Calculations on a (021)-oriented orthorhombic BMn3 surface (Cmcm, no. 63) (outermost layer Mn, subsurface MnB) with DFT (r2SCAN) yield an E_surf of 2.32 J/m2. With DFT (r2SCAN), we obtain for a (100)-oriented triclinic Al5BeLi4Mg4NaTe20Zn5 surface (P1, no. 1) (remark: perhaps lowered by a distortion) an E_surf of 0.39 J/m2. With vdW-DF-cx, we obtain for a (001)-oriented orthorhombic MoNbSi surface (Pnma, no. 62) (8.0 Å thick film) (remark: doubtful: it includes the strain energy of another functional's geometry) an E_surf of 2.85 J/m2. Calculations on a (100)-oriented tetragonal ordered Mg0.4Cd0.6Te surface (I-4m2, no. 119) (9.2 Å thick film) with DFT (r2SCAN) yield an E_surf of 0.31 J/m2.